Simulation summary

Y6Mg5Al (space group Cmmm); r2SCAN; plasma frequency: 2.92 eV; rms Fermi velocity: 2.99 ×10⁵ m/s; resistivity times mean free path: 18.5 ×10⁻¹⁶ Ω m²; lowest plasma frequency: 2.66 eV; highest plasma frequency: 3.26 eV; resistivity times mean free path along best axis: 15.1 ×10⁻¹⁶ Ω m²
Ag3Te2 (space group P4mm); r2SCAN+rVV10; plasma frequency: 3.42 eV; rms Fermi velocity: 5.11 ×10⁵ m/s; resistivity times mean free path: 23.0 ×10⁻¹⁶ Ω m²; lowest plasma frequency: 2.81 eV; highest plasma frequency: 3.69 eV; resistivity times mean free path along best axis: 20.8 ×10⁻¹⁶ Ω m²
NaRh2GeAs (space group I4mm); r2SCAN; plasma frequency: 4.13 eV; rms Fermi velocity: 6.70 ×10⁵ m/s; resistivity times mean free path: 19.7 ×10⁻¹⁶ Ω m²; lowest plasma frequency: 3.63 eV; highest plasma frequency: 4.98 eV; resistivity times mean free path along best axis: 15.1 ×10⁻¹⁶ Ω m²
Ni5Zn2Al (space group I4/mmm); r2SCAN; plasma frequency: 4.06 eV; rms Fermi velocity: 3.56 ×10⁵ m/s; resistivity times mean free path: 11.8 ×10⁻¹⁶ Ω m²; lowest plasma frequency: 3.63 eV; highest plasma frequency: 4.81 eV; resistivity times mean free path along best axis: 8.75 ×10⁻¹⁶ Ω m²
MoNiP2 (space group Pnma); r2SCAN; plasma frequency: 2.93 eV; rms Fermi velocity: 3.43 ×10⁵ m/s; resistivity times mean free path: 20.9 ×10⁻¹⁶ Ω m²; lowest plasma frequency: 2.09 eV; highest plasma frequency: 3.51 eV; resistivity times mean free path along best axis: 14.4 ×10⁻¹⁶ Ω m²
Sc2MgZn8 (space group Immm); r2SCAN; plasma frequency: 4.09 eV; rms Fermi velocity: 5.35 ×10⁵ m/s; resistivity times mean free path: 17.2 ×10⁻¹⁶ Ω m²; lowest plasma frequency: 3.31 eV; highest plasma frequency: 4.72 eV; resistivity times mean free path along best axis: 13.4 ×10⁻¹⁶ Ω m²
Sr8Ag2Zn (space group Cm); r2SCAN; plasma frequency: 1.67 eV; rms Fermi velocity: 2.51 ×10⁵ m/s; resistivity times mean free path: 49.3 ×10⁻¹⁶ Ω m²; lowest plasma frequency: 1.40 eV; highest plasma frequency: 1.79 eV; resistivity times mean free path along best axis: 42.2 ×10⁻¹⁶ Ω m²
HfCuSi (space group P4/nmm); r2SCAN; plasma frequency: 5.09 eV; rms Fermi velocity: 6.93 ×10⁵ m/s; resistivity times mean free path: 13.4 ×10⁻¹⁶ Ω m²; lowest plasma frequency: 5.05 eV; highest plasma frequency: 5.11 eV; resistivity times mean free path along best axis: 12.7 ×10⁻¹⁶ Ω m²